Simulation summary

According to GGA-PBEsol, In5PAsSb3 (#160) has a unit cell volume (hexagonal axes) of 942.5 Å³ and a number of formula units Z of 3. According to GGA-PBE, Sr2AgGaO4 (strontium silver gallium oxide) (#123) has a cell volume (8 atoms) of 125.7 Å³. According to DFT-LDA, InGaN2 (indium gallium nitride) (#115) has a volume of the unit cell of 52.40 Å³ and a number of formula units Z of 1. At the CHGNet 0.3.0+D3(BJ) (machine-learned potential) level, In2O3 (Pbcn) shows a unit cell volume (Z = 4) of 251.4 Å³. According to optB88-vdW, WOS (#187) has a unit cell volume (Z = 2) of 88.54 Å³. According to r²SCAN, Zr2Ni4AlSi3 (P-4m2) has a unit cell volume (Z = 1) of 137.7 Å³ and a volume per atom of 13.77 Å³. According to r²SCAN, Sr3Ag8In3 (Immm) has a unit cell volume (28 atoms) of 671.4 Å³. At the r2SCAN+rVV10 level, alpha-KNO3 (Pnma) shows a volume of the unit cell of 297.8 Å³, a number of formula units Z of 4 and a volume per atom of 14.89 Å³. According to r²SCAN, RbNa2Li3P2 (rubidium sodium lithium phosphide) (#166) has a unit cell volume (hexagonal axes) of 560.0 Å³ and a number of atoms in the cell of 24. According to HSE06+D3(BJ), SO3 (#14) has a volume of the conventional unit cell (16 atoms) of 213.2 Å³. According to MS1, Mg6CuGa2 (P-62m) has a cell volume of 173.3 Å³ and a number of atoms in the cell of 9. According to r2SCAN+rVV10, Ca4BiO10B3 (#8) has a unit cell volume (Z = 2) of 453.6 Å³. At the r2SCAN+D3(BJ) level, Ca2TaNbO7 (calcium tantalum niobium oxide) (#8) shows a volume of the unit cell of 348.5 Å³ and a number of atoms in the cell of 22. According to GGA-PBE, Ta4GaP4Te4 (#216) has a unit cell volume of 1368 Å³ and a number of atoms in the cell of 52. According to r2SCAN+U, ZrTiO4 (C2) has a cell volume V (12 atoms) of 155.4 Å³. At the r²SCAN level, ordered NaSe0.25S0.75 (#156) shows a volume of the unit cell of 182.3 Å³ and a number of atoms in the cell of 8.